Calculated properties

fcc Ag(111) deposited on trigonal Cs$_2$PtC$_2$(10-10) by r2SCAN+rVV10 => shortest nearest-neighbour distance across the interface 3.49 Å, potential step due to the interface dipole 2.74 eV
Au2 Fe2 Pd5 (C2/m) by r2SCAN => 44 component of the elastic stiffness tensor in Voigt notation 79.9 GPa, 55 component of the elastic stiffness tensor in Voigt notation 62.4 GPa, 66 component of the elastic stiffness tensor in Voigt notation 75.5 GPa, 15 component of the elastic stiffness tensor in Voigt notation -3.0 GPa, 25 component of the elastic stiffness tensor in Voigt notation -4.7 GPa, 35 component of the elastic stiffness tensor in Voigt notation -3.4 GPa
Ba1 Cl1 N1 O3 (Pnma), (101) face, 3 O termination above Ba, from the bulk band edges by HSE06 => surface electron affinity (EA) 2.70 eV
La3SI7 (P3m1) by r2SCAN+rVV10 => 5d-projected electron count per La site in the occupied bands 1.7, 4f-projected electron count per La site in the occupied bands 0.2, VBM-referenced center of mass of the occupied La 4f partial DOS -0.74 eV, 3p-projected electron count per S site in the occupied bands 4.7, VBM-referenced center of mass of the occupied S 3p partial DOS -1.20 eV, 5p-projected electron count per I site in the occupied bands 5.3
ordered TiGe$_{0.25}$Si$_{1.75}$ (I2$_1$2$_1$2$_1$), at 300 K by r2SCAN => median mean free path of heat carriers 100 nm, median phonon group velocity (heat-carrying modes) 4.4 km s⁻¹, median heat-carrier lifetime 16 ps
Hg3Bi2I2 (P-1) by vdW-DF3-opt2 => density of states within about 0.2 eV of the Fermi energy 0.069 states/eV per atom
Ba2Au (Amm2) by HSE06 => theoretical energy gap 0.00 eV
La2Pt3CuSi4 (P-4m2) by r2SCAN (remark: metallic, and in good metals electrons carry most of the heat) => ratio of bulk modulus to shear modulus 2.22, longitudinal sound velocity v$_L$ 4.91 km s⁻¹, sound velocity v$_T$ (shear mode) 2.61 km s⁻¹, Debye velocity 2.91 km s⁻¹, Debye temperature T$_D$ 330 K, κ$_L$,min 0.82 W/m-K
Ca1 La1 N1 O1 (P4/mmm), electrons as charge carriers by r2SCAN with spin–orbit coupling (remark: The undoped crystal's own electrons and holes change the coefficient by 10 μV/K or more up to 10¹⁹ per cm³ at 600 K and up to 10¹⁹ at 900 K, and the second set's often at heavier doping and lower temperature too. Those values hang on the gap, and on giving electrons and holes the same relaxation time. r2SCAN usually makes a gap too narrow. HSE06 gives these bands a gap of 0.90 eV) => maximum S²σ/τ at 300 K 6.3 ×10¹⁰ W/(m K² s), maximum S²σ/τ at 600 K 22 ×10¹⁰ W/(m K² s), maximum S²σ/τ at 900 K 45 ×10¹⁰ W/(m K² s)
Au1 Pd1 Sn2 (P-3m1) by r2SCAN => principal EFG component V$_{zz}$ at the Pd site -6.06 ×10²¹ V/m², palladium electric field gradient (EFG) asymmetry parameter 0.00, absolute value of the nuclear quadrupole coupling constant of palladium 96.8 MHz, highest-frequency Pd NQR line 29.0 MHz, principal EFG component V$_{zz}$ at the Sn site 3.15 ×10²¹ V/m², tin electric field gradient (EFG) asymmetry parameter 0.00
MnPdAsO6 (C2/c) by r2SCAN+U and HSE06 => vibrational frequency with the highest IR intensity 584 cm-1, absolute infrared intensity of the most intense band 1541 km/mol, total intensity of the IR-active modes 7364 km/mol, highest longitudinal-optic (LO) polar mode frequency 726 cm-1
O4 Rb2 Tb1 Y1 (P-3m1), Y-on-Tb antisite defect (YTb), in the growth that favours it most by r2SCAN with HSE06 band edges => defect formation energy ΔH$_D$,q (q = 0, E$_F$ = E$_V$) -0.04 eV
Al2 Ba1 Ge1 O6 (C2/c) by r2SCAN => conduction-band effective mass 0.44 m₀
chalcopyrite ZnGeAs2 (I-42d), +2.4% biaxial strain in the (001) plane by Hartree-Fock => theoretical energy gap 6.20 eV; vs lab value: unstrained ZnGeAs2 (I-42d): band gap 1.15 eV
C4 Re1 Sc2 Ta1 (P6$_3$/mmc), spin-orbit: if heavy by the bands' velocities (r2SCAN, with PBEsol's spin-orbit correction) => plasma frequency (r2SCAN, with any SOC correction) 1.97 eV
Li4 O5 U1 (I4/m), S substitutional on O (SO), site 8h at 0.09 0.71 0, in the growth that favours it most by r2SCAN with HSE06 band edges => formation energy ΔE$_f$ with the Fermi level at the center of the bandgap 1.57 eV
MnC4H4O4·4H2O (P-1) by r2SCAN+U+rVV10 and HSE06 => vibrational frequency with the highest IR intensity 3427 cm-1, absolute infrared intensity of the most intense band 4172 km/mol, total intensity of the IR-active modes 20216 km/mol, highest longitudinal-optic (LO) polar mode frequency 3523 cm-1
Ge1 O6 Te1 Zn1 (P4$_2$nm), temperature: 300 by Boltzmann equation in PET-MAD, on a structure that the potential relaxed and DFT didn't => wave-like tunneling fraction of κ$_L$ at 300 K from the Boltzmann transport equation with a machine learning potential 2.64 %, 4-phonon scattering normalised by total scattering for heat-transporting modes at 300 K (phonon Boltzmann equation, MLFF) 3.8 %, MFP below which phonons contribute 50% of κ$_{lat}$ at 300 K (ML potential, BTE) 65.2 nm, phonon thermal conductivity along a at 300 K from the BTE with MLIP force constants 15.01 W/m-K, lattice thermal conductivity κ$_b$ at 300 K from BTE calculations with an ML potential 15.01 W/m-K, MLIP-based BTE lattice thermal conductivity along c at 300 K 17.32 W/m-K
ThTeS (R3m), (10-14) surface by r2SCAN+rVV10 (remark: may be polar) => γ$_{surf}$ 0.56 J m-2
β-Ga2O3 (C2/m), interstitial H next to interstitial O by r2SCAN => E(1+/2+) - E$_{VBM}$ 0.08 eV, E(1−/1+) - E$_{VBM}$ 1.63 eV
B4 Mg2 Rh5 (Fmmm) by r2SCAN => plasma frequency 3.67 eV, root-mean-square Fermi velocity 4.10 ×10⁵ m/s, ρ$_{0λ}$ product 17.0 ×10⁻¹⁶ Ω m², lowest Drude plasma frequency 3.04 eV, highest plasma frequency ω$_p$ in any direction 4.37 eV, ρλ along the most favorable axis 13.2 ×10⁻¹⁶ Ω m²
N2 Ti1 W1 (P3m1), +0.8% uniaxial strain along [1-100] by MACE-MPA-0 (machine-learned potential) (remark: doubtful: it relaxed to a cell whose proportions differ from the given one's by over 8%) => strain energy per atom -0.696 meV/atom, uniaxial stress σ (positive in tension) -1.349 GPa
Ta3Nb4Mo (P4/mmm) by r2SCAN => ΔH$_f$ -0.03 eV/atom
Ag1 Cs3 F9 Hg2 (P-3m1) by HSE06 => maximum magnitude of the atomic-sphere moment μ(Ag) 0.52 Bohr magnetons